DFT results

Compound  Space group  Functional  Result
PdPtSi2  Fm-3m  PET-OMat-S (machine-learned potential)  conventional cell volume (16 atoms) 229.7 Å³
O8TiZr3  Amm2  MACE-MPA-0+D3(BJ) (machine-learned potential)  conventional cell volume (24 atoms) 268.6 Å³
Y2CoRu3  R-3m  r2SCAN  conventional cell volume (hexagonal axes, 18 atoms) 308.7 Å³
CeClTe  P4/nmm  PBEsol+U  conventional cell volume 161.6 Å³; number of formula units Z 2
B2 ScCu  Pm-3m  LDA  conventional cell volume (2 atoms) 31.73 Å³; volume per atom 15.87 Å³
Ge7Sn  Cm  PBE  conventional cell volume 406.5 Å³; number of formula units Z 2; volume per atom 25.41 Å³
Co2Ga2Sn  P-3m1  PBEsol  conventional cell volume 73.26 Å³; number of atoms in the cell 5
CuMo8  I4/mmm  EAM (force field)  conventional cell volume 277.6 Å³; number of atoms in the cell 18